First-principles data

1. Zr2VFe3 (R-3m), external pressure of 4 GPa: LDA (remark: doubtful: the result may owe much to the strain of another method's geometry) electronic density of states near the Fermi level (within about 0.2 eV) 1.140 states/eV per atom, electron spin polarization in an energy window around EF -11.85 %, maximum atom-resolved spin moment 1.247 μB
2. Ba2Pt3CuSn4 (P-4m2), uniaxial [001] strain of +1.5%: r²SCAN electronic density of states near the Fermi level (within about 0.2 eV) 0.483 states/eV per atom, strain energy per atom 1.289 meV per atom, axial stress under uniaxial loading (tensile positive) 1.173 GPa
3. Co2ZnGe2 (P-3m1): r²SCAN electronic density of states near the Fermi level (within about 0.2 eV) 0.607 states/eV per atom
4. ordered Ag2Te0.5S2.5 (I4/m), external pressure of 7.5 GPa: TASK electronic density of states near the Fermi level (within about 0.2 eV) 0.418 states/eV per atom